DFT results

At the r2SCAN+DMFT at 600 K with a fixed double counting, paramagnetic level, MnPdGe (P6̄2m) shows a paramagnetic DMFT band gap of 0.0 eV, a highest DMFT-calculated instantaneous local moment along the quantization axis of 3.63 Bohr magnetons and a maximum persistent local magnetic moment along one axis in the paramagnetic state (DMFT) of 3.47 Bohr magnetons.

According to r2SCAN, the (010) surface of spurrite Ca₅Si₂O₈(CO₃) (terminated by a half layer of Ca₄O₂ over CaO₂, CaO₄, O₂C, SiO, Ca₂Si₂O₂, SiO, O₂C, CaO₄, CaO₂, Ca₄O₂ and CaO₂, from the bulk band edges) has a surface ionization potential (IP) of 5.07 eV.

According to r2SCAN with spin–orbit coupling, C10H16O4S2 (P-1) has a r2SCAN band gap with spin-orbit coupling of 3.73 eV.

At the HSE06 level, Ba₄TbPd₃O₁₂ (C2/m) (remark: 4f levels left out) shows a theoretical Eg (one spin channel) of 3.52 eV.

At the r2SCAN level, Ti₃Pt₃Al₂ (P6₃/mcm) shows an abs. cross section per particle volume (small sphere in water, 400–700 nm) of 14 μm²/μm³ and an abs. cross section per particle volume (small sphere in water, 700–1350 nm) of 3.8 μm²/μm³.

At the r2SCAN level, tetragonal double perovskite Sr₂GaSbO₆ shows a sum of the elastic compliance constants s11 and s12 at 0 K of 4.04 1/TPa, a S13 at 0 K of -1.97 1/TPa and a S33 at 0 K of 5.89 1/TPa.

At the r2SCAN level, MnPd₄CuGa₂ (P4/mmm) (at 3 GPa) shows a magnetization M of 0.00 μB per atom.

At the r2SCAN+D4 level, ZnSiN2 (R3m) shows a harmonic average of the effective mass of holes over crystal directions of 0.689 m₀.

At the r2SCAN level, Ti₃ZnAl₂ (P4/mmm) shows a Ti 3d projected DOS at the Fermi level (states/eV per Ti atom) of 0.77, a Zn 3d projected DOS at the Fermi level (states/eV per Zn atom) of 0.012 and an Al 3p projected DOS at the Fermi level (states/eV per Al atom) of 0.14.

According to r2SCAN+rVV10, InSe (C2/m) (at 600 kelvin) has an a-axis lattice thermal conductivity of a single 100 nm grain of 1.7 W/m-K, a lattice contribution to the thermal conductivity along b within one grain of size 100 nm of 1.6 W/m-K and a κL ∥ c (within one 100 nm grain) of 0.78 W/m-K.

According to r2SCAN, Ca3Cu9Al2 (Immm) has a shortest Cu–Cu distance of 2.43 Å, a minimum Cu–Al interatomic distance of 2.46 Å and a minimum Ca–Cu interatomic distance of 2.82 Å.

At the r2SCAN level, BaAg₂Au₄ (I4/mmm) shows an interband part of Im ε(ω) at a photon energy of 0.5 eV of 23, an interband part of Im ε(ω) at a photon energy of 0.75 eV of 14, an interband part of Im ε(ω) at a photon energy of 1 eV of 14, an interband part of Im ε(ω) at a photon energy of 1.25 eV of 20, an interband part of Im ε(ω) at a photon energy of 1.5 eV of 30 and an interband part of Im ε(ω) at a photon energy of 2 eV of 17.

At the PBEsol level, a neutral missing zinc atom (site 1 of 2) in Ag₁₂Zn₃Al (P4/mmm) (32-atom host supercell) shows a DOS near EF (about ±0.4 eV) of 0.290 states/eV per atom.

According to LDA, LiIn₃Sb₂Te₂ (P4̄m2) (remark: doubtful: it includes the strain energy of another functional's geometry) has a heat of formation of -0.32 eV atom⁻¹.

According to HSE06, MgFeF₅ (C2/c) has a magnitude of the largest Fe magnetic moment within atomic spheres of 4.10 Bohr magnetons and a magnitude of the largest F magnetic moment within atomic spheres of 0.10 Bohr magnetons.

At the r2SCAN+rVV10 level, a fcc Al(100)/cubic MgSe(100) junction shows a d_min (film–substrate) of 2.73 Å and an interfacial dipole energy of 0.389 eV.